TaFe6Al [#123]; LAK (remark: another spin order may be lower); magnetic moment 12.62 μB/formula unit
CaHfO [Cm]; r2SCAN; net magnetic moment 0.0 μB per formula unit
LuZnFeO4 [C2/m]; HSE06; magnetic moment 0.00 μB per formula unit
Mn4NCl5 [C2]; r2SCAN+U; magnetic moment per formula unit 0.00 μB
sodium dihydrogen phosphide [#136]; r2SCAN; magnetic moment per formula unit 0.00 μB
Ag2GeS3 [#36]; PBE; magnetic moment 0.00 μB/formula unit
Ni9In2Sb [#164]; HSEsol (remark: another spin order may be lower); magnetic moment 5.01 μB per formula unit
Zr6N5 [#12]; r2SCAN; total magnetic moment per formula unit 0.00 μB
Rb2KAlO3 [#12]; r2SCAN+rVV10; magnetic moment 0.00 μB per formula unit
Ba2CrSbO6 [#225]; HSE06 (remark: other calculations of this phase find no net moment); net moment per formula unit 3.0 μB
VZn3 [#63]; vdW-DF-cx (remark: another spin order may be lower); total magnetic moment per formula unit 0.68 μB
CuMn2AlSe4 [#115]; PBE; total magnetic moment per formula unit 0.00 μB